Computed values

r2SCAN+rVV10 predicts that a SrZn2As2(0001) (P-3m1)/Sr3GaN3(0001) (P63/m) junction has a W_sep of 1.86 J/m², a shortest interatomic distance across the interface of 2.05 Å and an interface dipole potential step ΔV of 2.16 eV.
r²SCAN gives tetragonal Pd4AuIn3 (P4/mmm) an electron occupation of the 4d subshell per palladium atom of 9.4, a palladium 4d band centre (filled states only, Fermi level at zero) of -3.13 eV, an electron occupation of the 5d subshell per gold atom of 9.7, a gold 5d band centre (filled states only, Fermi level at zero) of -4.40 eV, an electron occupation of the 5s subshell per indium atom of 1.0 and an indium 5s band centre (filled states only, Fermi level at zero) of -6.64 eV.
HSE06 predicts that monoclinic In4SiS3 (P2/c) (remark: doubtful: it includes the strain energy of another functional's geometry) has an E − E(I4/mmm ordering) of 4.753 meV atom⁻¹.
r2SCAN+SOC predicts that Hf incorporated on the Ca sublattice in tetragonal CaTiNbIr2 (I-4m2) (1 in 5) (remark: doubtful: it includes the strain energy of another functional's geometry) has a substitution energy E_sub of 0.82 eV.
r²SCAN gives Y4NiB14 (P4/mnc) a second-order elastic constant C11 of 456 GPa, a second-order elastic constant C12 of 83.1 GPa, a second-order elastic constant C13 of 57.4 GPa, a second-order elastic constant C33 of 392 GPa, a second-order elastic constant C44 of 143 GPa and a second-order elastic constant C66 of 163 GPa.
HSE06 predicts that a tetragonal Ta2RuNiSn2(110) slab (I-42d) (4.3 Å film) (remark: doubtful) has a valence band maximum below the vacuum level of 4.44 eV.
r2SCAN+rVV10 predicts that orthorhombic LiAgSrCl4 (Imma) has an electron effective mass m* of 0.50 m0.
r²SCAN predicts that AgNiS2 (R-3m) has an interband ε_2 averaged over 800–2500 nm of 12.
rev-vdW-DF2 predicts that monoclinic Bi6S4Se2Te3 (Cm) has a mean atomic volume of 29.8 Å³/atom.
r²SCAN predicts that orthorhombic CoAsS (Pmn21) (at 600 K) has a 50% quantile of the κ_L-weighted phonon frequency distribution for a 100 nm grain size of 128 cm-1 and a 90% quantile of the κ_L-weighted phonon frequency distribution for a 100 nm grain size of 249 cm-1.
r2SCAN+U predicts that monoclinic SrMoF5 (C2/c) has a Weiss temperature θ_W of -7.9 K.
PBEsol predicts that hexagonal CuSnAs (P63mc) has a lowest zone-center optical phonon frequency (negative if imaginary) of 15.31 cm-1.